Simulation summary

Formula  Space group  Theory  Remark  Energy barrier for dissociating gaseous H2O on the surface (r²SCAN) [eV]
GaTa3C (130)  Cmcm  r2SCAN  on (130), with the saddle 0.45 eV below the gas  0.00
MoSi2-type Pd2Hf (110)  -  r2SCAN  on (110), with the saddle 0.78 eV below the gas  0.00